First-principles data

[PBEsol] trigonal GeSi3 (P3m1): Debye temperature Θ_D from the average sound velocity = 519.2 K